{"compound": "Ti2GaCuO6", "space_group": "R3", "method": "DFT (PBEsol)", "unit cell volume (hexagonal axes, 30 atoms) [Å³]": 301.8}
{"compound": "AlGaSc2O6", "space_group": "R3", "method": "DFT (PBE)", "conventional cell volume (hexagonal axes) [Å³]": 315.5, "number of formula units Z": 3}
{"compound": "AgMg3Ca6", "space_group": "P2_1/m", "method": "r2SCAN meta-GGA", "unit cell volume [Å³]": 646.6, "number of formula units Z": 2}
{"compound": "naquite (iron monosilicide)", "method": "N12", "volume of the unit cell (Z = 4) [Å³]": 87.01}
{"compound": "ReNb2S6", "space_group": "Cm", "method": "HSE06+D3(BJ)", "unit cell volume (18 atoms) [Å³]": 308.4}
{"compound": "Fe", "space_group": "Fm-3m", "method": "SCAN", "remark": "doubtful", "volume of the unit cell (4 atoms) [Å³]": 47.67, "volume per atom [Å³]": 11.92}
{"compound": "Ga2Pt8Mn", "space_group": "C2/m", "method": "r2SCAN meta-GGA", "cell volume (22 atoms) [Å³]": 331.3}
{"compound": "Sn5SiGe2", "space_group": "Cm", "method": "r2SCAN meta-GGA", "unit cell volume [Å³]": 479.0, "number of formula units Z": 2}
{"compound": "cubic boron antimonide", "method": "DFT (PBEsol)", "unit cell volume [Å³]": 141.6, "number of atoms in the cell": 8}
{"compound": "IrSi2", "space_group": "I4/mcm", "method": "r2SCAN meta-GGA", "unit cell volume [Å³]": 171.5, "number of formula units Z": 4}
{"compound": "Ti2MgNH", "space_group": "P3m1", "method": "r2SCAN meta-GGA", "volume of the unit cell [Å³]": 64.60, "number of atoms in the cell": 5}
{"compound": "Nb7Ta2", "space_group": "C2/m", "method": "DFT (PBEsol)", "conventional cell volume [Å³]": 316.0, "number of formula units Z": 2}